orthorhombic TlYF6 [Amm2] by optB86b-vdW -> net moment 0.00 μB per formula unit
monoclinic MnFeCo2 [P2/m] by GGA-PBE (remark: another spin order may be lower) -> magnetic moment 8.62 μB/formula unit
monoclinic OsInGa2 [P2_1/c] by r²SCAN -> total spin moment 0.00 μB per formula unit
FePtF6 [R-3] by r²SCAN+rVV10 -> net moment 4.0 μB/formula unit
scheelite strontium tungstate by GGA-PBE -> net moment 0.00 μB per formula unit
Ruddlesden-Popper Sr2MnO4 by PBE+U -> magnetic moment 0.00 μB per formula unit
cubic Cs2GeI6 [Fm-3m] by r²SCAN+rVV10 -> net moment 0.00 μB/formula unit
double perovskite cesium silver indium bromide [Fm-3m] by HSEsol -> magnetic moment 0.00 μB/formula unit